DFT results

C<sub>4</sub>H<sub>14</sub>N<sub>2</sub>O<sub>10</sub>Te<sub>2</sub>V<sub>2</sub> (space group P-1, no. 2)
functional: r2SCAN+U+rVV10
field gradient Vzz (N): 2.05 ×10²¹ V/m²
field gradient's asymmetry (N): 0.41
quadrupole coupling size (N): 1.01 MHz
highest NQR line (N): 0.865 MHz
field gradient Vzz (V): -2.29 ×10²¹ V/m²
field gradient's asymmetry (V): 0.75

Sc3Ru4Sn (space group R3)
functional: r2SCAN, with independent particles
film's extinction coefficient k at 365 nm: 2.88
film's refractive index n at 365 nm: 3.18

Ba<sub>2</sub>C<sub>2</sub>F<sub>3</sub>O<sub>6</sub>Y (space group Pbcn, no. 60), Y<sub>Ba</sub> center
functional: r2SCAN with HSE06 band edges
zero phonon line (hole capture at charge -1): 5.05 eV
relaxation energy (hole capture at charge -1): 1.94 eV
mean phonon energy (hole capture at charge -1): 91 meV
lower bound on the Huang Rhys factor (hole capture at charge -1): 21.3
classical barrier to nonradiative capture (hole capture at charge -1): 1.24 eV
emission peak if radiative (hole capture at charge -1): 3.11 eV

Ba3In2P4 (space group Pnnm), at 300 K
functional: r2SCAN+rVV10
frequency below which heat is carried in 100 nm grains (50%): 50 cm-1
frequency below which heat is carried in 100 nm grains (90%): 105 cm-1